DFT results

Compound  Symmetry  Theory  Result
orthorhombic Ba₂YInSe₅  Cmc2₁  DFT (r2SCAN)  conventional cell volume (36 atoms) 1095 Å³
Sc2Pt2Ni2ZnIn  P-4m2  MACE-MPA-0 (machine-learned potential)  unit cell volume (Z = 1) 127.7 Å³
monoclinic Mo₂As₃P  Cm  DFT (r2SCAN)  unit cell volume 195.8 Å³; number of atoms in the cell 12
CrMoO4  C2/m  r2SCAN+U  unit cell volume (Z = 4) 294.5 Å³
orthorhombic CuCoMnO₄  Cmcm  PBE+U  unit cell volume (28 atoms) 303.5 Å³
hexagonal HfTaN₂  P6̄m2  PET-OMAD-S (machine-learned potential)  conventional cell volume (4 atoms) 43.41 Å³
monoclinic GeAs  C2/c  DFT (r2SCAN)  volume of the conventional unit cell (Z = 72) 3862 Å³
tetragonal Tc₂Al  I4/mmm  DFT (r2SCAN)  unit cell volume (6 atoms) 83.46 Å³; volume per atom 13.91 Å³
monoclinic ScAlN₂  Cm  DFT (PBE)  volume of the conventional unit cell 296.0 Å³; number of formula units Z 6; volume per atom 12.33 Å³
trigonal Ni₂Ga₂Al  P3̄m1  hybrid DFT (HSE06)  conventional cell volume 67.76 Å³; number of formula units Z 1
triclinic AlTiBO₅  P1̄  r2SCAN+U  volume of the conventional unit cell (Z = 4) 283.8 Å³
trigonal PbBi₂O₆  P3̄1m  r2SCAN+rVV10  unit cell volume (Z = 1) 141.8 Å³